compound; symmetry; theory; result
YAl₃N₄; No. 215; r2SCAN; cell volume (Z = 1) 97.52 Å³
PdRh₃; No. 123; PET-OMat-S (machine-learned potential); "volume of the conventional unit cell (4 atoms) 57.40 Å³; volume per atom 14.35 Å³"
B2 ScRu; No. 221; PW91; "cell volume V 33.03 Å³; number of formula units Z 1"
GaHf₂₃N₁₂; No. 25; r2SCAN; "unit cell volume 552.6 Å³; number of formula units Z 1"
TiPtSiGe; No. 31; PBE; unit-cell volume (Z = 2) 129.2 Å³
BiB₄N₄; No. 147; vdW-DF3-opt2; conventional cell volume (54 atoms) 656.6 Å³
Rb₃Sb₂Br₉; No. 164; r²SCAN0; "conventional cell volume 517.9 Å³; number of formula units Z 1; volume per atom 36.99 Å³"
red bronze KMo₃O₉; -; revPBE+D3; "unit cell volume (52 atoms) 726.4 Å³; volume per atom 13.97 Å³"
La₂Al₂Se; No. 166; rSCAN; "volume of the conventional unit cell (hexagonal axes) 403.4 Å³; number of atoms in the cell 15"
Cd₂Sb₂Te₅; No. 164; LDA; "unit cell volume (9 atoms) 261.3 Å³; volume per atom 29.03 Å³"
LaIr₂Al₃; No. 191; MACE-MPA-0 (machine-learned potential); unit cell volume (6 atoms) 110.4 Å³
La₆SbAs₂Te₃; No. 12; PET-MAD-S 1.6 (machine-learned potential); conventional cell volume (24 atoms) 785.8 Å³
PtTe; No. 131; PBEsol; "unit cell volume 104.7 Å³; number of atoms in the cell 4"
TbAs; Fm-3m; SevenNet-0 (machine-learned potential); "unit cell volume 200.9 Å³; number of atoms in the cell 8"
Ag₂ZnSe₄; No. 88; HSE06; "cell volume 612.4 Å³; number of formula units Z 4"
KCsClI; P4/mmm; PBEsol; "conventional cell volume 181.3 Å³; number of atoms in the cell 4"